At the r2SCAN level, Li3Cu13 (Im-3m, no. 229) shows a mass that the first step takes up as S of 5.7 %.